First-principles data

## CoFeVO4 (Pm)
r2SCAN+U results
unit cell volume: 297.9 Å³
number of formula units Z: 4

## cubic Cs2F6RbW (Fm-3m)
PBEsol results
unit cell volume: 812.7 Å³
number of formula units Z: 4

## monoclinic HfLuO4Rb (P21/c)
HSEsol results
unit cell volume: 781.2 Å³
number of atoms in the cell: 56
volume per atom: 13.95 Å³

## Ag3AsSe4 (I-42m)
r2SCANh results
unit cell volume (16 atoms): 417.9 Å³

## orthorhombic IrRhV3 (Cmmm)
PBEsol results
unit cell volume (20 atoms): 265.3 Å³

## orthorhombic AuMg6Rh5 (Cmmm)
r²SCAN results
unit cell volume (Z = 2): 361.4 Å³

## trigonal AsCrMnO6 (P312)
r²SCAN results
unit cell volume (9 atoms): 84.33 Å³

## Ba2Au3InBi4 (P-4m2)
r2SCAN+rVV10 results
unit cell volume: 297.7 Å³
number of atoms in the cell: 10